Calculated properties

| formula | space group | functional | remark | result |
|---|---|---|---|---|
| RePd5 | Cmmm, no. 65 | MACE-MPA-0 (machine-learned potential) | - | cell volume V (12 atoms) 182.3 Å³ |
| Sc2AlN3 | Pmmm, no. 47 | PET-OMat-S (machine-learned potential) | - | cell volume V (12 atoms) 127.7 Å³ |
| Ti3SnC2 MAX phase | P63/mmc | DFT-r2SCAN | - | cell volume V 159.2 Å³; number of formula units Z 2 |
| Ti3In5 | Pmmm, no. 47 | TM | - | cell volume V (Z = 1) 156.1 Å³; volume per atom 19.51 Å³ |
| Ba2RuSnO6 | P4/mmm, no. 123 | DFT (LDA) | - | cell volume V (Z = 1) 129.7 Å³ |
| La6AlInC2 | Fm-3m | DFT (LDA) | - | cell volume V 1084 Å³; number of atoms in the cell 40 |
| GeNbVTe4 | P21 | r²SCAN+rVV10 | - | cell volume V 360.5 Å³; number of formula units Z 2 |
| CdRhGe3 | I4mm | DFT-PBEsol | - | cell volume V (10 atoms) 181.9 Å³ |
| Rh | Fm-3m | DFT-PBEsol | - | cell volume V (4 atoms) 54.16 Å³ |
| cuprite (Cu2O) | - | r²SCAN+U | - | cell volume V 77.64 Å³; number of formula units Z 2 |
| Na4SiSe4 | P-421c | r²SCAN+rVV10 | - | cell volume V 446.0 Å³; number of formula units Z 2; volume per atom 24.78 Å³ |
| C10Br8 | P21/c | r²SCAN+D3(BJ) | doubtful: it relaxed to a cell whose proportions differ from the given one's by over 8% | cell volume V (Z = 2) 758.3 Å³; volume per atom 21.06 Å³ |
| Cs5S2Cl | P21/c | r²SCAN+rVV10 | - | cell volume V 1274 Å³; number of atoms in the cell 32 |
| FrGaS2 | C2/c, no. 15 | PET-MAD-S 1.6+D3(BJ) (machine-learned potential) | - | cell volume V 515.3 Å³; number of formula units Z 4 |
| Ba6Sr2CaZn3 | Cmm2, no. 35 | BEEF-vdW | - | cell volume V 1091 Å³; number of atoms in the cell 24 |
| Ba2BiTaS6 | R-3, no. 148 | PET-OMat-S (machine-learned potential) | - | cell volume V (hexagonal axes) 800.8 Å³; number of atoms in the cell 30; volume per atom 26.69 Å³ |
| Na5HBr3F | Cm, no. 8 | DFT-HSE06 | - | cell volume V (20 atoms) 439.1 Å³ |
| VB2 | Cmmm, no. 65 | DFT-PBE | - | cell volume V 47.30 Å³; number of atoms in the cell 6 |
| GaICl4 | C2, no. 5 | rev-vdW-DF2 | - | cell volume V (12 atoms) 379.1 Å³ |
| In2Ga3AsSb4 | R3m, no. 160 | r²SCAN+D3(BJ) | - | cell volume V (hexagonal axes) 886.6 Å³; number of formula units Z 3; volume per atom 29.55 Å³ |
| LiLaTe2 | R-3m, no. 166 | r²SCAN+rVV10 | - | cell volume V (hexagonal axes) 377.3 Å³; number of atoms in the cell 12 |
| Ca3Ga2P4 | C2/c | DFT (LDA) | - | cell volume V 763.4 Å³; number of atoms in the cell 36 |
| Be4IrGa | F-43m | DFT-r2SCAN | - | cell volume V (Z = 4) 229.1 Å³; volume per atom 9.544 Å³ |
| LiLaNI | R3m, no. 160 | DFT-PBEsol | - | cell volume V (hexagonal axes, 12 atoms) 276.6 Å³; volume per atom 23.05 Å³ |